Calculated properties

We ran SevenNet-0 (machine-learned potential) on Ni5Ag2Sn in I4/mmm (remark: without LO-TO splitting) and found that its highest optical phonon frequency at Γ is 225 cm^-1.